Calculated properties

trigonal SrBi2O6 (#162), Bi-site Sn by derived from HSE06, and from the study of a defect (r²SCAN, against HSE06's band edges, with one trapped carrier's self-interaction removed) → energy distance of the dopant acceptor level from the valence or conduction band edge, whichever is closer 1.31 eV
tetragonal Sr2HfO4 (#138), Sr-site Na by derived from HSE06, and from the study of a defect (r²SCAN, against HSE06's band edges, with one trapped carrier's self-interaction removed) → energy distance of the dopant acceptor level from the valence or conduction band edge, whichever is closer 1.13 eV